{"compound": "AgHfNi4", "space_group": "F-43m", "method": "r2SCAN meta-GGA", "electrons per atom (filled shells, Hf 5d)": 3.2, "band centre from the Fermi level (filled shells, Hf 5d) [eV]": -2.83, "electrons per atom (filled shells, Ni 3d)": 8.9, "band centre from the Fermi level (filled shells, Ni 3d) [eV]": -1.95, "electrons per atom (filled shells, Ag 4d)": 9.7, "band centre from the Fermi level (filled shells, Ag 4d) [eV]": -5.33}
{"compound": "Ta2Nb5Co6", "space_group": "R-3m", "method": "r2SCAN meta-GGA", "electrons per atom (filled shells, Ta 5d)": 4.0, "band centre from the Fermi level (filled shells, Ta 5d) [eV]": -2.36, "electrons per atom (filled shells, Nb 4d)": 4.3, "band centre from the Fermi level (filled shells, Nb 4d) [eV]": -2.37, "electrons per atom (filled shells, Co 3d)": 7.8, "band centre from the Fermi level (filled shells, Co 3d) [eV]": -2.30}
{"compound": "FrTcF8", "space_group": "P4/nmm", "method": "r2SCAN meta-GGA", "electrons per atom (filled shells, Tc 4d)": 3.8, "band centre from the valence band top (filled shells, Tc 4d) [eV]": -5.37, "electrons per atom (filled shells, F 2p)": 5.4, "band centre from the valence band top (filled shells, F 2p) [eV]": -2.07}
{"compound": "Cu4GeNi15", "space_group": "P4/mmm", "method": "r2SCAN meta-GGA", "electrons per atom (filled shells, Ge 4p)": 3.1, "band centre from the Fermi level (filled shells, Ge 4p) [eV]": -5.03}
{"compound": "Mn5Pd6Ga", "space_group": "Immm", "method": "r2SCAN meta-GGA", "electrons per atom (filled shells, Mn 3d)": 5.4, "band centre from the Fermi level (filled shells, Mn 3d) [eV]": -3.98, "electrons per atom (filled shells, Pd 4d)": 9.4, "band centre from the Fermi level (filled shells, Pd 4d) [eV]": -3.92, "electrons per atom (filled shells, Ga 4s)": 1.3, "band centre from the Fermi level (filled shells, Ga 4s) [eV]": -7.35}
{"compound": "HfNi2Pd2Sb4Zr2", "space_group": "Pm", "method": "r2SCAN meta-GGA", "electrons per atom (filled shells, Pd 4d)": 9.3, "band centre from the Fermi level (filled shells, Pd 4d) [eV]": -3.60, "electrons per atom (filled shells, Sb 5s)": 1.5, "band centre from the Fermi level (filled shells, Sb 5s) [eV]": -10.39, "electrons per atom (filled shells, Sb 5p)": 3.6, "band centre from the Fermi level (filled shells, Sb 5p) [eV]": -3.83}
{"compound": "Ba3Mg8Zn3", "space_group": "Immm", "method": "r2SCAN meta-GGA", "electrons per atom (filled shells, Ba 5p)": 6.0, "band centre from the Fermi level (filled shells, Ba 5p) [eV]": -14.06, "electrons per atom (filled shells, Zn 3d)": 10, "band centre from the Fermi level (filled shells, Zn 3d) [eV]": -7.23}
{"compound": "LaO12Y7", "space_group": "C2/c", "method": "r2SCAN meta-GGA", "electrons per atom (filled shells, La 5d)": 1.2, "band centre from the valence band top (filled shells, La 5d) [eV]": -1.96, "electrons per atom (filled shells, La 4f)": 0.3, "band centre from the valence band top (filled shells, La 4f) [eV]": -0.86, "electrons per atom (filled shells, Y 4d)": 1.2, "band centre from the valence band top (filled shells, Y 4d) [eV]": -1.89}
{"compound": "NbPdTi2", "space_group": "P4/mmm", "method": "r2SCAN meta-GGA", "electrons per atom (filled shells, Ti 3d)": 2.8, "band centre from the Fermi level (filled shells, Ti 3d) [eV]": -1.45, "electrons per atom (filled shells, Nb 4d)": 4.6, "band centre from the Fermi level (filled shells, Nb 4d) [eV]": -1.41, "electrons per atom (filled shells, Pd 4d)": 9.1, "band centre from the Fermi level (filled shells, Pd 4d) [eV]": -3.98}
{"compound": "B3Cs3Se10", "space_group": "P-1", "method": "r2SCAN+rVV10", "electrons per atom (filled shells, Cs 5p)": 6.0, "band centre from the valence band top (filled shells, Cs 5p) [eV]": -8.17, "electrons per atom (filled shells, B 2p)": 2.4, "electrons per atom (filled shells, Se 4p)": 4.3, "band centre from the valence band top (filled shells, Se 4p) [eV]": -2.65}
{"compound": "Nb4RuTi4", "space_group": "Fmmm", "method": "r2SCAN meta-GGA", "electrons per atom (filled shells, Ti 3d)": 2.8, "band centre from the Fermi level (filled shells, Ti 3d) [eV]": -1.46, "electrons per atom (filled shells, Nb 4d)": 4.4, "band centre from the Fermi level (filled shells, Nb 4d) [eV]": -1.74, "electrons per atom (filled shells, Ru 4d)": 7.3, "band centre from the Fermi level (filled shells, Ru 4d) [eV]": -2.77}
{"compound": "Mo2Rh9V", "space_group": "P4/mmm", "method": "r2SCAN meta-GGA", "electrons per atom (filled shells, V 3d)": 3.7, "band centre from the Fermi level (filled shells, V 3d) [eV]": -2.55, "electrons per atom (filled shells, Mo 4d)": 5.0, "band centre from the Fermi level (filled shells, Mo 4d) [eV]": -3.54, "electrons per atom (filled shells, Rh 4d)": 8.2, "band centre from the Fermi level (filled shells, Rh 4d) [eV]": -3.37}
{"compound": "C3Cs2O9Sr2", "space_group": "I213", "method": "r2SCAN meta-GGA", "electrons per atom (filled shells, Cs 5p)": 5.9, "band centre from the valence band top (filled shells, Cs 5p) [eV]": -6.93, "electrons per atom (filled shells, C 2p)": 1.4, "band centre from the valence band top (filled shells, C 2p) [eV]": -5.66, "electrons per atom (filled shells, O 2p)": 4.9, "band centre from the valence band top (filled shells, O 2p) [eV]": -2.76}
{"compound": "La3Ce2PuN6", "space_group": "C2/m", "method": "r2SCAN meta-GGA", "electrons per atom (filled shells, Ce 4f)": 1.0, "band centre from the Fermi level (filled shells, Ce 4f) [eV]": -1.16, "electrons per atom (filled shells, Pu 6d)": 1.6, "band centre from the Fermi level (filled shells, Pu 6d) [eV]": -2.83, "electrons per atom (filled shells, Pu 5f)": 5.0, "band centre from the Fermi level (filled shells, Pu 5f) [eV]": -1.41}
{"compound": "CaFeRuAs2", "space_group": "I-4m2", "method": "r2SCAN meta-GGA", "electrons per atom (filled shells, As 4p)": 3.9, "band centre from the Fermi level (filled shells, As 4p) [eV]": -4.22}
{"compound": "La3RuBi", "space_group": "Pm", "method": "r2SCAN+rVV10", "electrons per atom (filled shells, Bi 6s)": 1.6, "band centre from the Fermi level (filled shells, Bi 6s) [eV]": -10.96, "electrons per atom (filled shells, Bi 6p)": 3.7, "band centre from the Fermi level (filled shells, Bi 6p) [eV]": -2.56}